Calculated properties

DFT (r2SCAN) run on MnPtZn2 in I4/mmm, tetragonal, pressurized to 3 GPa finished: elastic stiffness c12 = 115.8 GPa, elastic stiffness c13 = 141.0 GPa, elastic stiffness c33 = 177.6 GPa, elastic stiffness c44 = 103.9 GPa, maximum local spin moment = 3.884 Bohr magnetons, polycrystalline Poisson's ratio ν (Hill average) = 0.323